Simulation summary

- R-3c IrF3(10-11) on Pbca HfO2(001), fit 2: r2SCAN+rVV10 d_min (film–substrate) 1.91 Å, interfacial dipole energy 2.30 eV
- tetragonal ThCl4(001) deposited on cubic Si(100): r2SCAN+rVV10 d_min (film–substrate) 2.19 Å, interfacial dipole energy -0.175 eV
- cubic HoS(100) deposited on hexagonal WSe2(0001): r2SCAN+rVV10 d_min (film–substrate) 3.25 Å, interfacial dipole energy -1.71 eV
- cubic ScPt3(110) deposited on cubic Sc4C3(110): r2SCAN+rVV10 d_min (film–substrate) 1.99 Å, interfacial dipole energy 1.38 eV
- W(110) [Im-3m] deposited on InSe(0001) [P-6m2]: r2SCAN+rVV10 d_min (film–substrate) 2.50 Å, interfacial dipole energy -0.351 eV
- tetragonal Fe2B(101) deposited on trigonal CaCd2P2(10-11): r2SCAN+rVV10 d_min (film–substrate) 2.04 Å, interfacial dipole energy 0.64 eV
- P-62m TaN(11-20) on Fd-3m Ti2C(100): r2SCAN+rVV10 d_min (film–substrate) 1.94 Å
- hexagonal TiB2(0001) deposited on orthorhombic Ta3N5(001): r2SCAN+rVV10 d_min (film–substrate) 1.98 Å, interfacial dipole energy 1.73 eV
- tetragonal PbTiO3(210) deposited on cubic ZnGa2O4(100): r2SCAN+rVV10 d_min (film–substrate) 1.96 Å
- tetragonal Sr2Nb5O9(001) deposited on orthorhombic KAs(001): r2SCAN+rVV10 d_min (film–substrate) 2.61 Å, interfacial dipole energy 1.26 eV
- cubic MgPd(100) deposited on cubic In2O3(100): r2SCAN+rVV10 d_min (film–substrate) 1.93 Å
- Pm-3m HoHg(100) on P63mc InN(10-10): r2SCAN+rVV10 d_min (film–substrate) 2.35 Å, interfacial dipole energy -0.70 eV
- tetragonal WSi2(101) deposited on orthorhombic Zn2SnO4(100) [spinel (110)]: r2SCAN+rVV10 d_min (film–substrate) 1.63 Å, interfacial dipole energy -1.16 eV
- tetragonal NbRu(101) deposited on trigonal HfS2(0001): r2SCAN+rVV10 d_min (film–substrate) 2.34 Å, interfacial dipole energy -0.71 eV
- rhombohedral Sr3V2O8(01-15) deposited on cubic C(100): r2SCAN+rVV10 d_min (film–substrate) 1.37 Å
- cubic Cu(100) deposited on cubic CsPbF3(100): r2SCAN+rVV10 d_min (film–substrate) 2.67 Å, interfacial dipole energy 0.94 eV
- cubic Pt(111) deposited on tetragonal ZrO2(101): r2SCAN+rVV10 d_min (film–substrate) 2.07 Å, interfacial dipole energy 0.687 eV
- cubic RhSi(100) deposited on rhombohedral AgScO2(01-12): r2SCAN+rVV10 d_min (film–substrate) 1.74 Å, interfacial dipole energy 0.87 eV
- Pnma PtSi(100) on P4mm BaTiO3(100): r2SCAN+rVV10 d_min (film–substrate) 1.67 Å, interfacial dipole energy 0.72 eV
- P4/mbm Nb3Si2(110) on P-3m1 La2O3(0001): r2SCAN+rVV10 d_min (film–substrate) 2.10 Å, interfacial dipole energy 2.32 eV
- orthorhombic PdF4(100) deposited on tetragonal SnO2(101): r2SCAN+rVV10 d_min (film–substrate) 1.90 Å
- orthorhombic Cu2GeTe3(010) deposited on monoclinic TiS3(001): r2SCAN+rVV10 d_min (film–substrate) 3.41 Å, interfacial dipole energy -0.47 eV
- orthorhombic Nb2B3(010) deposited on tetragonal ZnF2(110): r2SCAN+rVV10 d_min (film–substrate) 2.15 Å, interfacial dipole energy -1.00 eV
- cubic ZrN(100) deposited on cubic LaAlO3(110): r2SCAN+rVV10 d_min (film–substrate) 2.11 Å, interfacial dipole energy -0.602 eV
- Fd-3m ZrMo2(110) on F-43m BP(110): r2SCAN+rVV10 d_min (film–substrate) 2.17 Å, interfacial dipole energy -0.98 eV
- cubic Au(111) deposited on tetragonal TaAs(001): r2SCAN+rVV10 d_min (film–substrate) 2.70 Å
- tetragonal CoSn2(110) deposited on orthorhombic BaSiO3(001): r2SCAN+rVV10 d_min (film–substrate) 2.22 Å, interfacial dipole energy 2.19 eV
- cubic PtAl(111) deposited on trigonal CaO2H2(0001): r2SCAN+rVV10 d_min (film–substrate) 1.83 Å, interfacial dipole energy 3.00 eV
- I41md TaAs(001) on Pm-3m Cu3Au(100): r2SCAN+rVV10 d_min (film–substrate) 2.60 Å
- tetragonal Si3Ge(110) [diamond structure (100)] deposited on cubic CdO(100): r2SCAN+rVV10 d_min (film–substrate) 1.67 Å
- cubic CoSi(100) deposited on orthorhombic YGe3(010): r2SCAN+rVV10 d_min (film–substrate) 2.34 Å, contact potential difference -0.42 eV
- hexagonal TaB2(10-11) deposited on hexagonal CdSe(0001)A: r2SCAN+rVV10 d_min (film–substrate) 2.07 Å, interfacial dipole energy 0.34 eV